Simulation summary

r²SCAN+rVV10 run on a-Ti₀.₄₈Ta₀.₂₅Hf₀.₀₇Te₀.₂O₂.₁₂₅ (remark: a learned potential made the glass; this method failed its lab check; its conductivities tend to be low) finished: Allen-Feldman thermal conductivity (100 K) = 0.360 W/(m K), Allen-Feldman thermal conductivity (150 K) = 0.497 W/(m K), Allen-Feldman thermal conductivity (200 K) = 0.597 W/(m K), Allen-Feldman thermal conductivity (250 K) = 0.671 W/(m K), Allen-Feldman thermal conductivity (400 K) = 0.797 W/(m K), Allen-Feldman thermal conductivity (500 K) = 0.838 W/(m K)